According to r2SCAN+U, KAg23YNi7F48 (P-1) has a volume of the unit cell of 1100 Å³, a number of formula units Z of 1 and a volume per atom of 13.75 Å³.
According to r2SCAN+D3(BJ), tetragonal SnCuO2 (#99) has a volume of the unit cell of 63.80 Å³ and a number of formula units Z of 1.
At the PET-MAD-S 1.6 (machine-learned potential) level, TiNi (P-6m2) shows a volume of the unit cell of 26.67 Å³ and a number of atoms in the cell of 2.
According to PBEsol, tetragonal Ru4NiCo (#123) has a volume of the unit cell of 74.31 Å³ and a number of atoms in the cell of 6.